{"compound": "tetragonal Ge2La2NbTi", "space_group": "No. 115", "method": "PBEsol", "lowest zone-centre optic mode frequency (negative when imaginary) [cm^-1]": 74.59}
{"compound": "cubic O3Y2", "space_group": "No. 206", "system": "Zn_Y defect", "method": "PBE0", "remark": "the host may rearrange around Zn_Y(+1)", "(+/0) level relative to the valence band maximum [eV]": 1.20}
{"compound": "monoclinic AsPRh", "space_group": "No. 14", "system": "hole carriers", "method": "r²SCAN + spin-orbit coupling", "remark": "The undoped crystal's own electrons and holes change the coefficient by 10 μV/K or more up to 10¹⁸ per cm³ at 600 K and up to 10¹⁹ at 900 K, and the second set's often at heavier doping and lower temperature too. Those values hang on the gap, and on giving electrons and holes the same relaxation time. r2SCAN usually makes a gap too narrow. HSE06 gives these bands a gap of 0.87 eV", "thermopower at 900 K for a doping level of 1e+18 cm⁻³ [μV K⁻¹]": 247, "thermopower at 900 K for a doping level of 1e+19 cm⁻³ [μV K⁻¹]": 335, "thermopower at 900 K for a doping level of 1e+20 cm⁻³ [μV K⁻¹]": 270, "thermopower at 900 K for a doping level of 1e+21 cm⁻³ [μV K⁻¹]": 121}
{"compound": "orthorhombic Cu3Pd2Zn3", "space_group": "No. 47", "method": "r2SCAN", "heat of formation [eV/atom]": -0.30}
{"compound": "monoclinic Br5CaMnNa", "space_group": "No. 15", "method": "HSE06", "largest absolute integrated magnetization in any Mn atomic sphere [μ_B]": 4.43}
{"compound": "Sr4GaSb4", "space_group": "P42/nmc", "method": "r²SCAN+rVV10", "Sr 4d projected DOS at the Fermi level (states/eV per Sr atom)": 0.17, "Ga 4s projected DOS at the Fermi level (states/eV per Ga atom)": 0.002, "Ga 4p projected DOS at the Fermi level (states/eV per Ga atom)": 0.011, "Sb 5s projected DOS at the Fermi level (states/eV per Sb atom)": 0.005, "Sb 5p projected DOS at the Fermi level (states/eV per Sb atom)": 0.86}
{"compound": "amorphous Hf87Zr13 oxide", "method": "r²SCAN+rVV10", "remark": "a learned potential made the glass", "harmonic phonon specific heat at 100 K [J/(g K)]": 0.119, "harmonic phonon specific heat at 150 K [J/(g K)]": 0.178, "harmonic phonon specific heat at 200 K [J/(g K)]": 0.225, "harmonic phonon specific heat at 250 K [J/(g K)]": 0.259, "harmonic phonon specific heat at 300 K [J/(g K)]": 0.285, "harmonic phonon specific heat at 400 K [J/(g K)]": 0.317}
{"compound": "monoclinic Bi5O12V2", "space_group": "No. 5", "method": "r²SCAN+U", "bismuth 6s occupation number per atom": 1.8, "occupied Bi 6s band centre relative to the VBM [eV]": -8.54, "bismuth 6p occupation number per atom": 1.2, "occupied Bi 6p band centre relative to the VBM [eV]": -4.31, "vanadium 3d occupation number per atom": 2.9, "occupied V 3d band centre relative to the VBM [eV]": -3.82}
{"compound": "rhombohedral As2CaCu4", "space_group": "No. 166", "method": "r2SCAN", "mean atomic volume [Å³/atom]": 15.8}
{"compound": "CuGa3As2Te2", "space_group": "P-4m2", "method": "HSE06", "theoretical energy gap [eV]": 0.93}
{"compound": "monoclinic Ca2O6SbSc", "space_group": "No. 14", "system": "conduction electrons", "method": "HSE06 + spin-orbit coupling", "maximum S²σ/τ at 300 K for abs(S) ≥ 100 μV/K [×10¹⁰ W/(m K² s)]": 8.3}
{"compound": "trigonal Ni2SnTe3", "space_group": "No. 164", "method": "r²SCAN+rVV10", "optical reflectivity R at 450 nm [%]": 54, "optical reflectivity R at 550 nm [%]": 60, "optical reflectivity R at 633 nm [%]": 64, "optical reflectivity R at 650 nm [%]": 64}